{"formula": "As3Ba5O12S", "sg": "P21/m, monoclinic", "xc": "r2SCAN", "hole effective mass along [010] [m₀]": 0.63}
{"formula": "Ni2PdRhSi2", "sg": "P4mm, tetragonal", "xc": "r2SCAN", "Drude plasma frequency [eV]": 3.84, "rms Fermi velocity ⟨v_F²⟩^(1/2) [×10⁵ m/s]": 4.72, "interconnect figure of merit ρλ [×10⁻¹⁶ Ω m²]": 16.5, "plasma frequency along the direction where it is lowest [eV]": 3.50, "plasma frequency along the direction where it is highest [eV]": 4.00, "resistivity scaling figure of merit ρλ for the best axis [×10⁻¹⁶ Ω m²]": 15.9}